a photovoltaic cell's simulation (drift-diffusion, with HSE06's gap and AMSET on r²SCAN's bands) gives monoclinic Pb5HfO8 (space group P2/m) (light: 450, lifetime: 1, gap: HSE06, bands: semilocal) a ηPV (450 nm laser illumination) of 52.7 %, an open-circuit voltage (VOC) at a laser wavelength of 450 nm of 2.02 V, a zero-bias spectral responsivity (SR) at a laser wavelength of 450 nm of 314 mA/W and a J–V curve fill factor at a laser wavelength of 450 nm of 83 %.